First-principles data

We ran r²SCAN on KPd₂As₂ (space group I4/mmm) and found that its density is 5.94 g/cm³, its cohesive energy is 3.44 eV/atom and its states at Fermi level is 0.49 per eV per atom.
We ran r²SCAN on Sr₂Bi₂O₃Se₂ (space group C2) and found that its density is 6.59 g/cm³, its energy above competing phases is 39 meV/atom and its cohesive energy is 4.21 eV/atom.
When In2CrTe3S (space group Pmmn) is calculated with r²SCAN, the density is 4.98 g/cm³, the energy above competing phases is 135 meV/atom, the cohesive energy is 3.05 eV/atom and the states at Fermi level is 0.02 per eV per atom.
When RbCoAlAs₂ (space group P4₂/mmc) is calculated with r2SCAN+rVV10, the density is 4.62 g/cm³, the energy above competing phases is 74 meV/atom and the cohesive energy is 3.61 eV/atom.
We ran PBE on Gd₉O₃N₇ (space group Cm) and found that its density is 8.52 g/cm³, its energy above competing phases is 37 meV/atom and its cohesive energy is 6.20 eV/atom.
When LaLuAl₂O₆ (space group Imm2) is calculated with r²SCAN, the density is 7.36 g/cm³ and the cohesive energy is 6.81 eV/atom.
We ran rev-vdW-DF2 on RbTl₄Br₅ (space group Cmcm) and found that its density is 6.30 g/cm³ and its energy above competing phases is 11 meV/atom.
We ran r²SCAN on CaGeP2 (space group I-42d) and found that its density is 3.14 g/cm³, its energy above competing phases is 88 meV/atom and its cohesive energy is 3.82 eV/atom.
When Be3B (space group P-3m1) is calculated with PBE, the density is 2.10 g/cm³, the energy above competing phases is 373 meV/atom, the cohesive energy is 4.00 eV/atom and the states at Fermi level is 0.21 per eV per atom.
When BaNi2P4 (space group I4/mmm) is calculated with r2SCAN+rVV10, the density is 5.17 g/cm³, the energy above competing phases is -19 meV/atom, the cohesive energy is 4.52 eV/atom and the states at Fermi level is 0.36 per eV per atom.
When Pb7Th3Si6O25 (space group P1) is calculated with r²SCAN, the density is 7.41 g/cm³, the energy above competing phases is 31 meV/atom and the cohesive energy is 6.02 eV/atom.
We ran r²SCAN on LiCu₄As₂ (space group R3̄m) and found that its density is 6.60 g/cm³, its cohesive energy is 3.45 eV/atom and its states at Fermi level is 0.28 per eV per atom.
We ran r2SCAN+rVV10 on ZrRhPb (space group P-62m) and found that its density is 11.35 g/cm³, its cohesive energy is 5.52 eV/atom and its states at Fermi level is 0.29 per eV per atom.
We ran PBEsol on zinc-blende gallium monoarsenide (+2.4% uniaxial strain along [110]) and found that its density is 5.153 g/cm³, its mean distance to the nearest neighbour is 2.465 Å, its shortest distance from As to its first shell of neighbours is 2.465 Å, its longest distance from As to its first shell of neighbours is 2.484 Å and its mean transverse strain is -0.585 %. Experiment gives unstrained GaAs (F-43m) a density of 5.32 g/cm³ (semi-insulating).
We ran r²SCAN on Nb₂Rh₆B (space group Fm3̄m) and found that its density is 10.91 g/cm³, its energy above competing phases is 8 meV/atom, its cohesive energy is 6.31 eV/atom and its states at Fermi level is 0.55 per eV per atom.
When sulvanite copper niobium sulfide (space group P4̄3m) is calculated with r2SCAN+rVV10, the density is 4.25 g/cm³, the energy above competing phases is -28 meV/atom and the cohesive energy is 4.62 eV/atom.